{"formula": "KYO2", "sg": "#166", "xc": "r2SCAN meta-GGA", "optical dielectric constant": 3.34, "min. optical phonon freq. (Γ point) [cm-1]": 108, "highest phonon frequency at Γ with the non-analytical term correction [cm-1]": 543}